Simulation summary

r2SCAN meta-GGA predicts that NbMnFeSn in F-43m has a Bader volume averaged over Nb sites of 15.8 Å^3, a Bader volume averaged over Mn sites of 13.3 Å^3, a Bader volume averaged over Fe sites of 13.6 Å^3 and a Bader volume averaged over Sn sites of 19.4 Å^3.